When GaBP2 (P3m1) is calculated with PBEsol+D3(BJ), the unit cell volume is 61.92 Å³ and the number of formula units Z is 1.